First-principles data

CoSnAs (space group P21/c) was studied in DFT-r2SCAN, where its energy above the convex hull equals 66 meV atom⁻¹, its cohesive energy per atom equals 3.69 eV/atom, its N(E_F) equals 0.45 per eV per atom, its unrenormalized Sommerfeld coefficient γ_0 equals 3.18 mJ/(mol K²), its density ρ equals 7.82 g cm⁻³ and its SOC-corrected formation energy equals -0.072 eV/atom.
HoPdGe (space group Imm2) was studied in DFT-r2SCAN, where its energy above the convex hull equals 0.0 meV atom⁻¹, its N(E_F) equals 0.36 per eV per atom, its unrenormalized Sommerfeld coefficient γ_0 equals 2.52 mJ/(mol K²) and its density ρ equals 9.97 g cm⁻³.
Within DFT-r2SCAN, Cr₄Rh₄Ir₅ (space group I4/m) is found to have an energy above the convex hull of 20 meV atom⁻¹, a cohesive energy per atom of 5.68 eV/atom, a N(E_F) of 0.71 per eV per atom, an unrenormalized Sommerfeld coefficient γ_0 of 21.8 mJ/(mol K²), a density ρ of 14.74 g cm⁻³ and a SOC-corrected formation energy of -0.192 eV/atom.
Within DFT-r2SCAN, Ca₃Cu₈Ga (space group R3m) is found to have an energy above the convex hull of 96 meV atom⁻¹, a cohesive energy per atom of 3.45 eV/atom, a N(E_F) of 0.43 per eV per atom, an unrenormalized Sommerfeld coefficient γ_0 of 12.2 mJ/(mol K²) and a density ρ of 6.09 g cm⁻³.
La₅PtZn₂ (space group Pbam) was studied in DFT-r2SCAN, where its energy above the convex hull equals 58 meV atom⁻¹, its cohesive energy per atom equals 4.00 eV/atom, its N(E_F) equals 0.90 per eV per atom, its unrenormalized Sommerfeld coefficient γ_0 equals 17.04 mJ/(mol K²), its density ρ equals 7.30 g cm⁻³ and its SOC-corrected formation energy equals -0.459 eV/atom.
Na₂UZr₂Se₆ (space group C2/m) was studied in r2SCAN+rVV10, where its energy above the convex hull equals 30 meV atom⁻¹, its cohesive energy per atom equals 4.87 eV/atom, its N(E_F) equals 0.33 per eV per atom, its unrenormalized Sommerfeld coefficient γ_0 equals 8.7 mJ/(mol K²), its density ρ equals 5.60 g cm⁻³ and its SOC-corrected formation energy equals -1.548 eV/atom.
Within DFT-r2SCAN, Zr₂TiAg₂ (space group Cmmm) is found to have an energy above the convex hull of 107 meV atom⁻¹, a cohesive energy per atom of 4.35 eV/atom, a N(E_F) of 0.56 per eV per atom, an unrenormalized Sommerfeld coefficient γ_0 of 6.65 mJ/(mol K²) and a density ρ of 7.35 g cm⁻³.
Within DFT-r2SCAN, Nd₂Ni₇P₄ (space group Pmn2₁) is found to have an energy above the convex hull of 0.0 meV atom⁻¹, a N(E_F) of 0.58 per eV per atom, an unrenormalized Sommerfeld coefficient γ_0 of 17.8 mJ/(mol K²) and a density ρ of 7.65 g cm⁻³.
Within DFT-r2SCAN, Sc2CoCuGa4 (space group Amm2) is found to have an energy above the convex hull of 0.0 meV atom⁻¹, a cohesive energy per atom of 4.03 eV/atom, a N(E_F) of 0.39 per eV per atom, an unrenormalized Sommerfeld coefficient γ_0 of 7.36 mJ/(mol K²) and a density ρ of 6.58 g cm⁻³.
NbCo₂Zn (space group P4/mmm) was studied in DFT-r2SCAN, where its energy above the convex hull equals 113 meV atom⁻¹, its cohesive energy per atom equals 4.41 eV/atom, its N(E_F) equals 0.49 per eV per atom, its unrenormalized Sommerfeld coefficient γ_0 equals 4.64 mJ/(mol K²) and its density ρ equals 8.70 g cm⁻³.
CaY₃Bi₄ (space group P2/c) was studied in r2SCAN+rVV10, where its energy above the convex hull equals 31 meV atom⁻¹, its cohesive energy per atom equals 4.24 eV/atom, its N(E_F) equals 0.31 per eV per atom, its unrenormalized Sommerfeld coefficient γ_0 equals 5.84 mJ/(mol K²), its density ρ equals 7.48 g cm⁻³ and its SOC-corrected formation energy equals -1.065 eV/atom.
Within DFT-r2SCAN, La₅NiGe₂ (space group Pbam) is found to have an energy above the convex hull of 0.0 meV atom⁻¹, a cohesive energy per atom of 4.67 eV/atom, a N(E_F) of 0.51 per eV per atom, an unrenormalized Sommerfeld coefficient γ_0 of 9.68 mJ/(mol K²) and a density ρ of 6.46 g cm⁻³.